Simulation summary

hafnium iridium nitride (Hf<sub>2</sub>IrN<sub>2</sub>) (I4/mmm) was studied in r2SCAN meta-GGA, where its Fermi velocity v<sub>F</sub> (rms) equals 6.98 ×10⁵ m/s and its largest principal plasma frequency equals 6.44 eV.